| Formula | Symmetry | Case | Functional | Remark | Result |
|---|---|---|---|---|---|
| tetragonal MgTiZn | P4/nmm | substitutional Ca on the Mg site (Ca_Mg), 1 in 8 | GGA-PBEsol | - | substitutional energy 0.22 eV |
| 4H-SiC | - | Be–Ga defect pair (Be_Si–Ga_Si) | HSE | - | net magnetic moment of the defect with charge -2 1 μB; net magnetic moment of the defect with charge -3 0 μB |
| monoclinic Bi4Se5S | C2/m | - | r2SCAN+rVV10 shifted to the HSE06 gap | - | n_∞ 4.12; optical permittivity ε_opt 17.0; index of refraction at 589 nm 4.54; long-wavelength birefringence 0.582; refractive-index anisotropy at 589 nm 0.398; lowest photon energy with direct absorption coefficient α_dir ≥ 1 μm⁻¹ 1.07 eV |
| tetragonal K2Mg2AsP | P4mm | substitutional Pr on the K site (Pr_K), site 1b at 0.5 0.5 0.28 | r2SCAN+rVV10 with HSE06 band edges | 4f levels left out | ε(2+/+) − E_v 1.44 eV; E_c − ε(2+/+) 0.83 eV; ε(+/0) − E_v 2.04 eV; E_c − ε(+/0) 0.23 eV |
| monoclinic Ta2NiIrP2 | P21/m | 4 + 4 superlattice | r²SCAN | - | volume 13.6 Å3/atom |
| orthorhombic EuInBr3 | Cmcm | - | r2SCAN+rVV10 | - | computed electronic band gap 0.57 eV |
| rhombohedral CrCl3 | - | - | r2SCAN+U+rVV10 | - | electron occupation of the 3d subshell per chromium atom 4.5; centroid of the occupied Cr 3d PDOS (E_VBM = 0) -2.22 eV; electron occupation of the 3p subshell per chlorine atom 5.4; centroid of the occupied Cl 3p PDOS (E_VBM = 0) -2.27 eV |
| monoclinic MgBeO2 | Cm | - | r²SCAN | - | electron effective mass 0.44 m0 |
| cubic CrMnAs | F-43m | - | r2SCAN with spin–orbit coupling | - | Cr orbital moment for magnetization along the a axis -0.013 μB; Mn orbital moment for magnetization along the a axis 0.010 μB |
| monoclinic CsVN2 | C2/c | - | r²SCAN | - | shear elastic modulus 15 GPa; elastic modulus (E) 39 GPa |
| trigonal FrRbTeF6 | P3 | - | r²SCAN | - | E(VB) − E(VB−1) 1.86 eV |
| Cs2CaPuBr6 | Fm-3m | - | r2SCAN+U | - | energy above hull (E_hull) 4 meV atom⁻¹; theoretical density 4.32 g/cm3 |
| tetragonal Zr5RuCu4 | P4/mmm | - | r²SCAN | - | Ru-site V_zz -1.68 ×10²¹ V/m²; asymmetry parameter η of the Ru EFG tensor 0.00; magnitude of C_Q(Ru) 18.7 MHz; highest nuclear quadrupole resonance frequency of ruthenium 5.60 MHz |
| anatase TiO2 | - | Mg–vacancy defect pair (Mg_Ti–V_O) | HSE | - | metastable ε(+/0) − E_v 0.84 eV; metastable E_c − ε(+/0) 2.81 eV |
| BaMg2(AsO4)2 | R-3 | at 300 K | r²SCAN | - | 50% quantile of the κ_L-weighted phonon frequency distribution 74 1/cm; 90% quantile of the κ_L-weighted phonon frequency distribution 309 1/cm |
| orthorhombic KAs | P212121 | - | r²SCAN | signs depend on the cell's orientation | second-order nonlinear coefficient d14 -13.8 pm/V |